Task: estimate the r²SCAN+rVV10 result for RhAs3 (space group Im-3).
Answer: shear modulus G 85 GPa and elastic modulus 210 GPa